First-principles data

Q: What does PBEsol+DMFT give for Fe6GaSi (P-6m2)?
A: The electronic specific heat coefficient C$_{el}$/T is 170.80 mJ/(mol K²).

Task: estimate the PBEsol+DMFT result for La$_{6}$Co$_{2}$Ni (P$\bar{3}$1m, trigonal).
Answer: electronic specific heat coefficient C$_{el}$/T 17.649 mJ/(mol K²)

Task: estimate the PBEsol+DMFT result for Pd$_{5}$Ag$_{2}$Te (I4mm, tetragonal) (-2.4% [001] uniaxial strain).
Answer: electronic specific heat coefficient C$_{el}$/T 6.464 mJ/(mol K²)

Q: What does PBEsol+DMFT give for LaRhGe (P$\bar{6}$m2, hexagonal) (same cell size and shape as LaNiGe) (remark: doubtful: the k-mesh, or the interpolation on it, may be too coarse)?
A: The electronic specific heat coefficient C$_{el}$/T is 5.682 mJ/(mol K²).

Task: estimate the PBEsol+DMFT result for Nb$_{3}$In (P4/mmm, tetragonal).
Answer: electronic specific heat coefficient C$_{el}$/T 6.440 mJ/(mol K²)

Task: estimate the PBEsol+DMFT result for NbSn2PtS8 (P2/m).
Answer: electronic specific heat coefficient C$_{el}$/T 13.79 mJ/(mol K²)

Q: What does PBEsol+DMFT give for TiFe$_{3}$In$_{2}$ (P4/mmm, tetragonal)?
A: The electronic specific heat coefficient C$_{el}$/T is 71.22 mJ/(mol K²).

Q: What does PBEsol+DMFT give for RhNi$_{2}$Pt$_{2}$ (C2/m, monoclinic)?
A: The electronic specific heat coefficient C$_{el}$/T is 33.810 mJ/(mol K²).

Task: estimate the PBEsol+DMFT result for a (100) film of Ti2In5 (about 10 Å thick, with Zn for the outermost In).
Answer: electronic specific heat coefficient C$_{el}$/T 29.575 mJ/(mol K²)

Task: estimate the PBEsol+DMFT result for LaTiN$_{2}$ (P4/mmm, tetragonal) (same cell size and shape as LaMoN$_{2}$).
Answer: electronic specific heat coefficient C$_{el}$/T 3.264 mJ/(mol K²)

Task: estimate the PBEsol+DMFT result for La$_{3}$FeAu (010) (C2/m, monoclinic) (slab thickness = 3.8 Å).
Answer: electronic specific heat coefficient C$_{el}$/T 9.810 mJ/(mol K²)

Task: estimate the PBEsol+DMFT result for ThCr2Si2-type LaNi$_{2}$As$_{2}$ ((001) biaxial strain, ε = -0.75%).
Answer: electronic specific heat coefficient C$_{el}$/T 7.095 mJ/(mol K²)

Q: What does PBEsol+DMFT give for Y2RuP (Amm2)?
A: The electronic specific heat coefficient C$_{el}$/T is 4.688 mJ/(mol K²).

Q: What does PBEsol+DMFT give for a (101) film of Ti3RuZn2 (about 9 Å thick ({310} on the underlying cubic axes))?
A: The electronic specific heat coefficient C$_{el}$/T is 15.690 mJ/(mol K²).

Q: What does PBEsol+DMFT give for Ir$_{5}$Pd (Cmmm, orthorhombic)?
A: The electronic specific heat coefficient C$_{el}$/T is 16.470 mJ/(mol K²).

Task: estimate the PBEsol+DMFT result for TiAl$_{2}$Si (I4/mmm, tetragonal) (same cell size and shape as ZrAl$_{2}$Si).
Answer: electronic specific heat coefficient C$_{el}$/T 6.120 mJ/(mol K²)